Computed values

[PBEsol+U] cobalt titanium trioxide (R3̄): strongest infrared line = 505 cm-1, strongest infrared line's intensity = 1882 km/mol, total infrared intensity = 6135 km/mol, highest polar longitudinal frequency = 727 cm-1
[r2SCAN] AgInS2 (Pna21): strongest infrared line = 277 cm-1, strongest infrared line's intensity = 188 km/mol, total infrared intensity = 1033 km/mol, highest polar longitudinal frequency = 343 cm-1
[r2SCAN] alpha-zinc diphosphide: strongest infrared line = 231 cm-1, strongest infrared line's intensity = 55.6 km/mol, total infrared intensity = 222 km/mol, highest polar longitudinal frequency = 481 cm-1
[r2SCAN+U] Ba2NiPtO6 (P-3m1): strongest infrared line = 502 cm-1, strongest infrared line's intensity = 1664 km/mol, total infrared intensity = 4839 km/mol, highest polar longitudinal frequency = 628 cm-1
[r2SCAN+U and HSE06] Cr1 Mg1 O3 (P1̄): strongest infrared line = 530 cm-1, strongest infrared line's intensity = 888 km/mol, total infrared intensity = 5067 km/mol, highest polar longitudinal frequency = 805 cm-1
[r2SCAN+U and HSE06] Cr1 F6 Rb2 (Fm3̄m): strongest infrared line = 609 cm-1, strongest infrared line's intensity = 1500 km/mol, total infrared intensity = 1868 km/mol, highest polar longitudinal frequency = 673 cm-1
[r2SCAN] hexagonal InGaO₃ (P6₃/mmc): strongest infrared line = 381 cm-1, strongest infrared line's intensity = 1554 km/mol, total infrared intensity = 3221 km/mol, highest polar longitudinal frequency = 667 cm-1
[r2SCAN] S14 Si2 Y6 Zn1 (P3): strongest infrared line = 504 cm-1, strongest infrared line's intensity = 1846 km/mol, total infrared intensity = 12374 km/mol, highest polar longitudinal frequency = 577 cm-1
[r2SCAN+rVV10 and r2SCAN] Ag1 P2 S6 Sc1 (P3̄1c): strongest infrared line = 566 cm-1, strongest infrared line's intensity = 2015 km/mol, total infrared intensity = 3846 km/mol, highest polar longitudinal frequency = 599 cm-1
[r2SCAN+rVV10 and r2SCAN] 2H-moly disulfide: strongest infrared line = 384 cm-1, strongest infrared line's intensity = 38.8 km/mol, total infrared intensity = 45.1 km/mol, highest polar longitudinal frequency = 471 cm-1
[r2SCAN+rVV10 and r2SCAN] Cd4 S2 Se1 Te1 (I4̄2m): strongest infrared line = 246 cm-1, strongest infrared line's intensity = 768 km/mol, total infrared intensity = 1859 km/mol, highest polar longitudinal frequency = 278 cm-1
[r2SCAN] Ga1 Pt2 Sb1 Zr2 (I4̄2d): strongest infrared line = 195 cm-1, strongest infrared line's intensity = 301 km/mol, total infrared intensity = 983 km/mol, highest polar longitudinal frequency = 239 cm-1
[r2SCAN] Ga2 O8 Si2 Sr1 (C2/c): strongest infrared line = 901 cm-1, strongest infrared line's intensity = 1500 km/mol, total infrared intensity = 8050 km/mol, highest polar longitudinal frequency = 1101 cm-1
[r2SCAN] wolframite-type scandium orthotantalate: strongest infrared line = 290 cm-1, strongest infrared line's intensity = 1257 km/mol, total infrared intensity = 8178 km/mol, highest polar longitudinal frequency = 835 cm-1
[r2SCAN] Ca2AlVO6 (C2/m): strongest infrared line = 293 cm-1, strongest infrared line's intensity = 3548 km/mol, total infrared intensity = 15617 km/mol, highest polar longitudinal frequency = 805 cm-1
[r2SCAN+rVV10 and r2SCAN] Cl7 Dy2 K1 (P2₁/c): strongest infrared line = 229 cm-1, strongest infrared line's intensity = 213 km/mol, total infrared intensity = 1452 km/mol, highest polar longitudinal frequency = 281 cm-1